DFT results

## rhombohedral B5Al2P4As3 in R3m, rhombohedral
GGA-PBEsol results
formation energy: -0.12 eV per atom

## Sc4As3Se in Cmmm
r²SCAN results
formation energy: -1.70 eV per atom

## orthorhombic Y2Ni8SiGe in Immm, orthorhombic
r²SCAN results
formation energy: -0.55 eV per atom

## triclinic C2H13NO12Se2U in P-1, triclinic
r²SCAN+rVV10 results
formation energy: -1.01 eV per atom

## SnInBiSe in P3m1
r²SCAN+D3(BJ) results
formation energy: -0.26 eV per atom

## trigonal TaNbW2Co8 in P3m1, trigonal
LDA results
remark: doubtful: it includes the strain energy of another functional's geometry
formation energy: -0.17 eV per atom

## LaRuAsO in P4/nmm
r²SCAN results
formation energy: -2.10 eV per atom

## monoclinic Zr5TaRu8Ga2 in P2/m, monoclinic
HSE results
formation energy: -0.87 eV per atom

## orthorhombic YTiN in Cmm2, orthorhombic
r²SCAN results
formation energy: -1.34 eV per atom

## delafossite CoPdO2 in R-3m
PBE0 results
formation energy: -1.05 eV per atom

## hexagonal MgCdCu3Al in P6_3mc, hexagonal
WC results
formation energy: -0.22 eV per atom

## orthorhombic Y12Ni5Bi in Immm, orthorhombic
r²SCAN results
formation energy: -0.36 eV per atom

## tetragonal Ba2Mg2AsSbF2 in P4mm, tetragonal
r²SCAN results
formation energy: -2.24 eV per atom

## orthorhombic NbO(PO4) in P2_12_12_1, orthorhombic
r²SCAN+rVV10 results
formation energy: -2.72 eV per atom

## Te2SO7 in Pmn21, no spin
r²SCAN+rVV10 results
formation energy: -1.27 eV per atom

## monoclinic La4SiPTe2 in P2/m, monoclinic
r²SCAN+rVV10 results
formation energy: -1.65 eV per atom